DFT results

formula & space group & theory & remark & result \\
\hline
ordered Sr0.5Ca1.5Ge & Pmc2_1 & HSE06 with spin–orbit coupling & - & conductivity-to-relaxation-time ratio (undoped, a direction, 600 K) 0.0029 ×10¹⁸ per Ω m s; conductivity-to-relaxation-time ratio (undoped, a direction, 900 K) 0.074 ×10¹⁸ per Ω m s; σbb/τ at zero doping and T = 600 K 0.00077 ×10¹⁸ per Ω m s; σbb/τ at zero doping and T = 900 K 0.021 ×10¹⁸ per Ω m s; undoped electrical conductivity over relaxation time along the c axis at 600 K 0.0022 ×10¹⁸ per Ω m s; undoped electrical conductivity over relaxation time along the c axis at 900 K 0.050 ×10¹⁸ per Ω m s \\
K4BeAs2 & R-3m & r2SCAN with spin–orbit coupling & The undoped crystal's own electrons and holes change the coefficient by 10 μV/K or more up to 10¹⁸ per cm³ at 900 K, and the second set's often at heavier doping and lower temperature too. Those values hang on the gap, and on giving electrons and holes the same relaxation time. r2SCAN usually makes a gap too narrow. HSE06 gives these bands a gap of 1.55 eV; The holes are so heavy that they may hop rather than move in bands, which the calculation assumes & 900 K conductivity-to-relaxation-time ratio (undoped) 0.0041 ×10¹⁸ per Ω m s \\
monoclinic CoAs2 & - & r2SCAN with spin–orbit coupling & The undoped crystal's own electrons and holes change the coefficient by 10 μV/K or more up to 10¹⁸ per cm³ at 300 K, up to 10²⁰ at 600 K and up to 10²⁰ at 900 K, and the second set's often at heavier doping and lower temperature too. Those values, of which some even have their sign reversed, hang on the gap, and on giving electrons and holes the same relaxation time. r2SCAN usually makes a gap too narrow. HSE06 gives these bands a gap of 0.28 eV & 300 K conductivity-to-relaxation-time ratio (undoped) 0.034 ×10¹⁸ per Ω m s; 600 K conductivity-to-relaxation-time ratio (undoped) 1.2 ×10¹⁸ per Ω m s; 900 K conductivity-to-relaxation-time ratio (undoped) 4.7 ×10¹⁸ per Ω m s \\
CaZn2As2 & P-3m1 & HSE06 with spin–orbit coupling & - & conductivity-to-relaxation-time ratio (undoped, a direction, 600 K) 8.4e-05 ×10¹⁸ per Ω m s; conductivity-to-relaxation-time ratio (undoped, a direction, 900 K) 0.0079 ×10¹⁸ per Ω m s; undoped electrical conductivity over relaxation time along the c axis at 600 K 2.9e-05 ×10¹⁸ per Ω m s; undoped electrical conductivity over relaxation time along the c axis at 900 K 0.0028 ×10¹⁸ per Ω m s \\